With r²SCAN+rVV10, we obtain for Hf2TeI2 (R-3m) a cell volume V (hexagonal axes, 15 atoms) of 412.2 Å³.
With r2SCAN meta-GGA, we obtain for Ag2Mo3O9 (P-3m1) a volume of the unit cell (Z = 1) of 171.8 Å³.
Calculations on CsBiSeTe (Pmm2) with DFT (PBEsol) yield a unit cell volume (Z = 1) of 201.2 Å³.
Calculations on LaBiWO6 (Pc) with r2SCAN meta-GGA yield a volume of the conventional unit cell (Z = 2) of 252.2 Å³.
Calculations on Mg4Bi3 (P63/mmc) with DFT (PBE) yield a unit-cell volume of 402.6 Å³, a number of formula units Z of 2 and a volume per atom of 28.76 Å³.
With DFT (PBE), we obtain for TiVO4 (Pc) a conventional cell volume (12 atoms) of 125.1 Å³.
Calculations on Li22Cu4O13 (C2/m) with r2SCAN meta-GGA yield a volume of the unit cell (Z = 2) of 679.4 Å³ and a volume per atom of 8.710 Å³.
With r²SCAN+rVV10, we obtain for K3AuS2 (R-3c) a volume of the unit cell (hexagonal axes) of 1109 Å³ and a number of formula units Z of 6.
With r2SCAN meta-GGA, we obtain for MnAl3N4 (P3m1) a unit-cell volume (Z = 1) of 85.44 Å³.
Calculations on PdAg3 (P-6m2) with PET-MAD-S 1.6 (machine-learned potential) yield a unit-cell volume of 66.89 Å³ and a number of atoms in the cell of 4.
With SevenNet-l3i5 (machine-learned potential), we obtain for Na2Au2SnPbO4 (C2) (remark: doubtful: it relaxed to a cell whose proportions differ from the given one's by over 8%) a volume of the unit cell (Z = 2) of 322.7 Å³.
Calculations on Cs2ScInF6 (Fm-3m) with r2SCAN meta-GGA yield a volume of the conventional unit cell (40 atoms) of 808.4 Å³ and a volume per atom of 20.21 Å³.
With r²SCAN+D3, we obtain for SbOBr (Pnma) a volume of the unit cell of 298.1 Å³ and a number of atoms in the cell of 12.
Calculations on Ta2WRu (F-43m) with DFT (PBEsol) yield a unit cell volume (Z = 4) of 254.6 Å³ and a volume per atom of 15.91 Å³.
With optB86b-vdW, we obtain for Mg5In3 (Fmmm) a cell volume V (Z = 4) of 727.0 Å³.
With PET-OMat-S (machine-learned potential), we obtain for In3Al3P2Sb4 (Cm) a unit cell volume (Z = 2) of 711.6 Å³ and a volume per atom of 29.65 Å³.
With PET-MAD-S 1.6 (machine-learned potential), we obtain for WO3 (P-421m) a volume of the unit cell of 222.7 Å³ and a number of atoms in the cell of 16.
Calculations on LaCuHfS4 (Imma) with DFT (PBEsol) yield a cell volume of 626.0 Å³ and a number of formula units Z of 4.
Calculations on Pr5Si4 (P41212) with DFT (PBEsol) yield a unit cell volume (36 atoms) of 932.8 Å³.
With DFT-LDA, we obtain for NiGe (P63/mmc) a conventional cell volume (Z = 2) of 52.69 Å³.
With r2SCAN meta-GGA, we obtain for La3MgGa2 (P-3m1) a volume of the unit cell of 337.4 Å³, a number of formula units Z of 2 and a volume per atom of 28.12 Å³.
With r²SCAN+U+rVV10, we obtain for LiCuO2 (I41/amd) a cell volume V (16 atoms) of 132.2 Å³ and a volume per atom of 8.260 Å³.
With MS-PBEl, we obtain for FeTa2Ga2 (P4/mbm) a unit-cell volume of 152.6 Å³, a number of atoms in the cell of 10 and a volume per atom of 15.26 Å³.
With r2SCAN meta-GGA, we obtain for TaNiB (Cmcm) a volume of the unit cell (12 atoms) of 131.8 Å³.
Calculations on Sr3WO6 (R-3) with r²SCANh yield a volume of the unit cell (hexagonal axes) of 445.2 Å³ and a number of atoms in the cell of 30.
With PET-OMat-S (machine-learned potential), we obtain for ZrIrCuAl (P-43m) a volume of the unit cell of 254.0 Å³, a number of formula units Z of 4 and a volume per atom of 15.87 Å³.
Calculations on In2Ga3Sb5 (R3m) with AM05 yield a conventional cell volume (hexagonal axes) of 936.9 Å³ and a number of formula units Z of 3.
With r2SCAN meta-GGA, we obtain for ordered V5Sn1.5Si1.5 (P-62m) a volume of the unit cell of 239.2 Å³, a number of atoms in the cell of 16 and a volume per atom of 14.95 Å³.
With HSE03, we obtain for Ti2NbRuN4 (P-6m2) a unit cell volume of 79.54 Å³ and a number of formula units Z of 1.
With MS1, we obtain for RbScTe2 (R-3m) a unit cell volume (hexagonal axes) of 421.8 Å³, a number of atoms in the cell of 12 and a volume per atom of 35.15 Å³.
With DFT (PBEsol), we obtain for In4AsBi3 (Pmm2) a cell volume V of 282.0 Å³ and a number of atoms in the cell of 8.
Calculations on SrMgZn2Ga (Imm2) with WC yield a cell volume of 214.5 Å³ and a number of formula units Z of 2.